- cubic GdIn intermetallic (No. 221): GGA-PBEsol conventional cell volume (Z = 1) 52.37 Å³